Simulation summary

Crystal & Space group & Functional & Result \\
\hline
K$_{4}$Mg$_{4}$P$_{3}$Sb & I4mm, tetragonal & DFT-PBEsol & theoretical band gap 1.5 eV \\
Hf$_{2}$O$_{8}$SiSn & Pm, monoclinic & PW91 & theoretical band gap 2.6 eV \\
BaCeN$_{2}$Ni$_{2}$ & Pmn2$_{1}$, orthorhombic & DFT-r2SCAN & formation energy -0.8 eV per atom \\
F$_{9}$NiPd$_{2}$Rb$_{3}$ & P4/mmm, tetragonal & r2SCAN+U & largest atomic moment 1.72 μB; magnetisation 0.00 T; lead of parallel spins over the best other order -289 meV per magnetic atom \\